r2SCAN+U predicts that double perovskite barium magnesium tungstate has a cell volume V of 534.4 Å³ and a number of atoms in the cell of 40.

r2SCAN+rVV10 predicts that vacancy-ordered double perovskite rubidium hexabromotitanate(IV) has a cell volume V (Z = 4) of 1122 Å³.

DFT-HSE06 gives Li2CdCl4 (#74) a cell volume V (28 atoms) of 609.6 Å³.

WC predicts that TlScF6 (#148) has a cell volume V (hexagonal axes) of 391.5 Å³, a number of atoms in the cell of 24 and a volume per atom of 16.31 Å³.

MACE-MPA-0 (machine-learned potential) gives aluminum niobate (#115) a cell volume V (6 atoms) of 61.34 Å³.

PET-OMat-S (machine-learned potential) gives WCoRu3 (Cm) a cell volume V (10 atoms) of 136.4 Å³.

DFT-PBEsol predicts that BeZn2Se2Te (#156) has a cell volume V of 133.8 Å³ and a number of formula units Z of 1.

DFT-HSE06 predicts that Mg3Cd2ZnO6 (P3m1) has a cell volume V (12 atoms) of 160.4 Å³.

r2SCAN+rVV10 gives Sb7Te (#166) a cell volume V (hexagonal axes) of 1557 Å³, a number of atoms in the cell of 48 and a volume per atom of 32.44 Å³.

DFT-PBEsol gives PtGaGe (F-43m) a cell volume V of 211.2 Å³ and a number of formula units Z of 4.

PET-OMAD-S (machine-learned potential) predicts that Zn2SSe (Cm) has a cell volume V (16 atoms) of 331.6 Å³.

N12 predicts that GaAl2N2As (#156) has a cell volume V of 161.0 Å³, a number of formula units Z of 2 and a volume per atom of 13.42 Å³.

DFT (LDA) predicts that HgZnO2 (#160) has a cell volume V (hexagonal axes, 12 atoms) of 164.7 Å³.

rVV10 gives sigma-phase Ta2Al a cell volume V (Z = 10) of 522.0 Å³.

DFT-HSE06 gives TlBiO2 (#99) a cell volume V (4 atoms) of 83.52 Å³.

DFT-HSE06 gives CaPbTe2 (#65) a cell volume V (8 atoms) of 269.3 Å³.